DFT results

Task: estimate the r²SCAN result for CuNi<sub>2</sub>O<sub>2</sub>(BO<sub>3</sub>) [P2/m, monoclinic].
Answer: cell volume V (18 atoms) 163.4 Å³

Task: estimate the HSE result for CaPdCuP2 [I-4m2].
Answer: cell volume V (Z = 2) 161.2 Å³ and volume per atom 16.12 Å³